With DFT (LDA), we obtain for In9SnBi2 (P4/mmm) (-0.5% biaxial strain in the (001) plane) an electronic DOS in a window of about ±0.4 eV centered on the Fermi energy of 0.492 states/eV per atom. With DFT (r2SCAN), we obtain for Ni₇ZnAs₂ (I4/mmm, tetragonal) a mean atomic volume of 12.3 Å3/atom. Calculations on TiRhPtAl (I4̄m2, tetragonal) with hybrid DFT (HSE06) yield a lowest ω_opt(Γ) (< 0 if imaginary) of 98.36 cm⁻¹. With hybrid DFT (HSE06), we obtain for C9H7Br2NO2 (Cc) a calculated E_gap of 4.39 eV. With DFT (r2SCAN), we obtain for TiPdAl₂ (P4/mmm, tetragonal) (remark: metallic, and in good metals electrons carry most of the heat) a K/G of 1.99, a compressional wave velocity of 6.45 km s⁻¹, a shear sound velocity of 3.53 km s⁻¹, a mean sound speed of 3.94 km s⁻¹, a Θ_D of 474 K and a theoretical minimum κ_L of 1.2 W m⁻¹ K⁻¹. With r²SCAN+rVV10, we obtain for C₂₀H₈F₁₀O₄ (P1̄, triclinic) an E_above_hull of 344 meV per atom, an E_coh of 5.21 eV atom⁻¹ and a calculated density of 1.92 g/cm^3. Calculations on CuScF₅ (C2/c, monoclinic) with DFT (r2SCAN) yield a mean Cu on-site force constant of 250 N/m, a mean Sc on-site force constant of 287 N/m and a mean F on-site force constant of 126 N/m. Calculations on the point defect Mg(La) in Ruddlesden-Popper SrLa₂Al₂O₇ (I4/mmm, tetragonal) with r²SCAN with HSE06 band edges (remark: further charges may be stable) yield a zero-phonon transition energy for electron capture by the q = 0 defect of 3.60 eV, a structural relaxation energy after a defect of charge 0 captures an electron of 1.06 eV, an average phonon energy for electron capture in charge state 0 of 44 meV, a lower-bound Huang-Rhys factor for capture of an electron by the defect with charge 0 of 24.3, a classical nonradiative multiphonon (NMP) barrier for electron capture in charge state 0 of 1.52 eV and an emission maximum assuming radiative electron capture by a center of charge 0 of 2.54 eV. With r²SCAN+rVV10, we obtain for a (101̄1)-oriented copper gallium telluride surface (R3m, rhombohedral) (terminated by Cu over Te) an E_vac − E_F of 4.27 eV. Calculations on Ga₂SnBi₂ (I4/mmm, tetragonal) with r²SCAN+rVV10 yield a bulk modulus K of 55 GPa. With r²SCAN + SOC, we obtain for p-type transport in CaZrV₂O₈ (I4̄m2, tetragonal) a Seebeck coefficient (1e+18 cm⁻³ doping, 300 K) of 724 μV K⁻¹, a Seebeck coefficient (1e+19 cm⁻³ doping, 300 K) of 526 μV K⁻¹, a Seebeck coefficient (1e+20 cm⁻³ doping, 300 K) of 328 μV K⁻¹ and a Seebeck coefficient (1e+21 cm⁻³ doping, 300 K) of 142 μV K⁻¹. Calculations on perovskite HoGaO₃ with DFT (r2SCAN) yield a NN Ga–O separation of 1.97 Å and a NN Ho–O separation of 2.22 Å. Calculations on a dilute Zr solute in TaAs (I41md) with DFT (r2SCAN) (remark: it replaces Ta; with a chemical potential of -0.93 eV for the replaced atom) yield a solution energy referenced to the solute's elemental chemical potential of -1.93 eV. Calculations on the point defect Sm(Ba) in Ba₃HfF₁₀ (Cmcm, orthorhombic) (Wyckoff 4c, x = 0, y = 0.11, z = 0.25, in the chemical potential limit that most favors the defect) with r²SCAN with HSE06 band edges (remark: further charges may be stable) yield a formation energy (charge +1, Fermi level at VBM) of -6.01 eV, a formation energy (charge 0, Fermi level at VBM) of 1.92 eV, a formation energy (charge -1, Fermi level at VBM) of 10.26 eV, a formation energy (charge -2, Fermi level at VBM) of 18.43 eV and a formation energy (charge -3, Fermi level at VBM) of 27.35 eV. With DFT (r2SCAN), we obtain for breyite (calcium metasilicate) an elastic stiffness constant C11 of 145 GPa, an elastic stiffness constant C12 of 47.7 GPa, an elastic stiffness constant C13 of 47.8 GPa, an elastic stiffness constant C22 of 165 GPa, an elastic stiffness constant C23 of 42.9 GPa and an elastic stiffness constant C33 of 184 GPa. Calculations on free carriers (electrons) in CsAuSe₃ (C2/c, monoclinic) with r²SCAN + SOC yield a Seebeck coefficient (1e+18 cm⁻³ doping, 900 K) of -631 μV K⁻¹, a Seebeck coefficient (1e+19 cm⁻³ doping, 900 K) of -439 μV K⁻¹, a Seebeck coefficient (1e+20 cm⁻³ doping, 900 K) of -261 μV K⁻¹ and a Seebeck coefficient (1e+21 cm⁻³ doping, 900 K) of -130 μV K⁻¹. With DFT (r2SCAN), we obtain for Sc₅HfIn₆ (Immm, orthorhombic) an average QTAIM atomic volume of Sc of 13.7 Å³, an average QTAIM atomic volume of Hf of 20.8 Å³ and an average QTAIM atomic volume of In of 29.3 Å³. Calculations on interstitial Hg in MgHgO2 (R-3m) with r²SCAN with HSE06 band edges yield a (2+/+) thermodynamic transition level above the valence band edge of 1.99 eV, a (2+/+) thermodynamic transition level below the conduction band edge of 1.22 eV, a (+/0) thermodynamic transition level above the valence band edge of 2.30 eV, a (+/0) thermodynamic transition level below the conduction band edge of 0.91 eV, a (0/−) thermodynamic transition level above the valence band edge of 2.83 eV and a (0/−) thermodynamic transition level below the conduction band edge of 0.39 eV. Calculations on Mg₂Pt₅ZnB₂ (P4/mbm, tetragonal) with DFT (r2SCAN) yield an average QTAIM atomic volume of Mg of 5.3 Å³, an average QTAIM atomic volume of Pt of 20.0 Å³, an average QTAIM atomic volume of Zn of 10.6 Å³ and an average QTAIM atomic volume of B of 7.1 Å³. Calculations on Ti2VSn (P4/mmm) with r²SCAN+rVV10 yield a mean atomic volume of 16.8 Å3/atom. With DFT (r2SCAN), we obtain for a (001)-oriented CuAu-I-type platinum manganese surface (terminated by Mn over Pt) an E_vac − E_F of 4.36 eV. With DFT (r2SCAN), we obtain for Sc₄PdZn₂Ga (R3̄m, rhombohedral) an average QTAIM atomic volume of Sc of 11.8 Å³, an average QTAIM atomic volume of Pd of 27.9 Å³, an average QTAIM atomic volume of Zn of 22.5 Å³ and an average QTAIM atomic volume of Ga of 26.5 Å³. Calculations on TlHgMn2Cl8 (P-1) with r²SCAN+U+rVV10 shifted to the HSE06 gap yield a calculated onset–gap separation (E_onset − E_gap) of 0.05 eV, a photon energy at which the direct absorption coefficient reaches 10 μm⁻¹ of 0.58 eV, an α_dir(589 nm) of 6.6 per μm and an ideal solar cell efficiency η (thickness L = 0.5 μm, direct absorption) of 12.1 %. With r²SCANh, we obtain for xenotime-type dysprosium arsenate a ΔH_f of -2.66 eV atom⁻¹. Calculations on potassium bismuth sulfide (R3̄m, rhombohedral) with r²SCAN+rVV10 yield an isochoric specific heat capacity (298 K) of 0.305 J/g·K. Calculations on the point defect Li(Zn) in ordered ZnTe₀.₈S₀.₂ (Imm2, orthorhombic) (under growth conditions most conducive to the defect, on the 2a site at (0, 0, 0)) with r²SCAN+rVV10 with HSE06 band edges yield an energy of defect formation with the Fermi level at the gap centre of -0.49 eV. With hybrid DFT (HSE06), we obtain for Zn₃P₂O₈ (P1̄, triclinic) (uniaxial strain ∥ [010]: -2.25%, transverse dimensions constant) an electron effective mass m* of 0.44 m_0. With DFT (r2SCAN), we obtain for Sr₁₂Ga₆Sn (Im3̄, cubic) a total m_s (with SOC) of 5.57 μB per formula unit. With DFT (r2SCAN), we obtain for a (130)-oriented Hf₃GaN surface (Cmcm, orthorhombic) a surface energy σ of 1.88 J m⁻². Calculations on Hg₂BiSbAs₂ (Pc, monoclinic) (periodic 2/2 multilayer) with hybrid DFT (HSE06) yield a calculated E_gap of 0.00 eV. Calculations on Y5ScN6 (C2/m) (at 600 K) with DFT (r2SCAN) yield a lattice contribution to the thermal conductivity of 3.8 W m⁻¹ K⁻¹, a κ_L (isotopically pure) of 3.8 W m⁻¹ K⁻¹, a lattice thermal conductivity κ_L for 100 nm grains of 3.1 W m⁻¹ K⁻¹, a phonon thermal diffusivity D_ph of 1.4 mm²/s, a volumetric specific heat at constant volume of 2.78 MJ/(m³ K) and a specific-heat-weighted anharmonic phonon linewidth in percent of frequency of 7.2. With r²SCAN+U, we obtain for a randomly mixed alloy of CoPtₓSn₁₋ₓF₆ (x = 0.5) (R3̄, rhombohedral) a mean atomic volume of 12.8 Å3/atom.